Calculated properties

CaZr2F11 (Ibam) by DFT (r2SCAN) → Drude plasma energy ħΩ_p 0.50 eV, Fermi velocity vF (rms) 0.42 ×10⁵ m/s, product of electrical resistivity ρ and carrier mean free path λ 92.6 ×10⁻¹⁶ Ω m², minimum plasma energy ħω_p 0.44 eV, maximum Drude plasma frequency 0.52 eV, product of resistivity and electron mean free path along the most favourable axis 74.7 ×10⁻¹⁶ Ω m²
TiNbZn (C2/m) by DFT (r2SCAN) → Drude plasma energy ħΩ_p 3.67 eV, Fermi velocity vF (rms) 3.71 ×10⁵ m/s, product of electrical resistivity ρ and carrier mean free path λ 14.8 ×10⁻¹⁶ Ω m², minimum plasma energy ħω_p 2.52 eV, maximum Drude plasma frequency 4.96 eV, product of resistivity and electron mean free path along the most favourable axis 9.09 ×10⁻¹⁶ Ω m²
ZnPtSbO6 (P-31c) by DFT (r2SCAN) → Drude plasma energy ħΩ_p 1.47 eV, Fermi velocity vF (rms) 1.70 ×10⁵ m/s, product of electrical resistivity ρ and carrier mean free path λ 41.0 ×10⁻¹⁶ Ω m², minimum plasma energy ħω_p 1.35 eV, maximum Drude plasma frequency 1.69 eV, product of resistivity and electron mean free path along the most favourable axis 32.2 ×10⁻¹⁶ Ω m²
Sc2TiRh3 (Cmmm) by DFT (r2SCAN) → Drude plasma energy ħΩ_p 4.50 eV, Fermi velocity vF (rms) 4.11 ×10⁵ m/s, product of electrical resistivity ρ and carrier mean free path λ 11.0 ×10⁻¹⁶ Ω m², minimum plasma energy ħω_p 3.84 eV, maximum Drude plasma frequency 5.13 eV, product of resistivity and electron mean free path along the most favourable axis 8.93 ×10⁻¹⁶ Ω m²
La4IrSn (C2/c) by DFT (r2SCAN) → Drude plasma energy ħΩ_p 2.02 eV, Fermi velocity vF (rms) 2.44 ×10⁵ m/s, product of electrical resistivity ρ and carrier mean free path λ 32.2 ×10⁻¹⁶ Ω m², minimum plasma energy ħω_p 1.34 eV, maximum Drude plasma frequency 2.66 eV, product of resistivity and electron mean free path along the most favourable axis 20.8 ×10⁻¹⁶ Ω m²
Nb2V4Au3C3 (C2/c) by DFT (r2SCAN) → Drude plasma energy ħΩ_p 3.37 eV, Fermi velocity vF (rms) 2.84 ×10⁵ m/s, product of electrical resistivity ρ and carrier mean free path λ 13.4 ×10⁻¹⁶ Ω m², minimum plasma energy ħω_p 2.68 eV, maximum Drude plasma frequency 3.66 eV, product of resistivity and electron mean free path along the most favourable axis 11.5 ×10⁻¹⁶ Ω m²
NaSrAg2Te4 (I4mm) by r2SCAN+rVV10 → Drude plasma energy ħΩ_p 4.53 eV, Fermi velocity vF (rms) 9.38 ×10⁵ m/s, product of electrical resistivity ρ and carrier mean free path λ 32.8 ×10⁻¹⁶ Ω m², minimum plasma energy ħω_p 0.17 eV, maximum Drude plasma frequency 5.54 eV, product of resistivity and electron mean free path along the most favourable axis 21.9 ×10⁻¹⁶ Ω m²
HfNi15Zn4 (P4/mmm) by DFT (r2SCAN) → Drude plasma energy ħΩ_p 3.55 eV, Fermi velocity vF (rms) 3.00 ×10⁵ m/s, product of electrical resistivity ρ and carrier mean free path λ 14.3 ×10⁻¹⁶ Ω m², minimum plasma energy ħω_p 2.45 eV, maximum Drude plasma frequency 3.99 eV, product of resistivity and electron mean free path along the most favourable axis 11.0 ×10⁻¹⁶ Ω m²
La6Ru2PtCl3 (C2/m) by r2SCAN+rVV10 → Drude plasma energy ħΩ_p 2.63 eV, Fermi velocity vF (rms) 4.60 ×10⁵ m/s, product of electrical resistivity ρ and carrier mean free path λ 34.5 ×10⁻¹⁶ Ω m², minimum plasma energy ħω_p 0.79 eV, maximum Drude plasma frequency 3.18 eV, product of resistivity and electron mean free path along the most favourable axis 23.8 ×10⁻¹⁶ Ω m²
Y6CoTe2 (Amm2) by r2SCAN+rVV10 → Drude plasma energy ħΩ_p 1.46 eV, Fermi velocity vF (rms) 1.66 ×10⁵ m/s, product of electrical resistivity ρ and carrier mean free path λ 41.3 ×10⁻¹⁶ Ω m², minimum plasma energy ħω_p 0.90 eV, maximum Drude plasma frequency 2.03 eV, product of resistivity and electron mean free path along the most favourable axis 22.5 ×10⁻¹⁶ Ω m²
Cr12Al17 (I-43m) by DFT (r2SCAN) → Drude plasma energy ħΩ_p 1.44 eV, Fermi velocity vF (rms) 1.56 ×10⁵ m/s, product of electrical resistivity ρ and carrier mean free path λ 40.3 ×10⁻¹⁶ Ω m²
La2B3C2 (Cmmm) by DFT (r2SCAN) → Drude plasma energy ħΩ_p 4.26 eV, Fermi velocity vF (rms) 5.30 ×10⁵ m/s, product of electrical resistivity ρ and carrier mean free path λ 15.1 ×10⁻¹⁶ Ω m², minimum plasma energy ħω_p 3.71 eV, maximum Drude plasma frequency 5.17 eV, product of resistivity and electron mean free path along the most favourable axis 10.6 ×10⁻¹⁶ Ω m²